First-principles data

When TiFe4Ga [F-43m] is calculated with DFT-r2SCAN, the elastic constant (C11) is 239 GPa, the elastic constant (C12) is 105 GPa and the elastic constant (C44) is 98.3 GPa.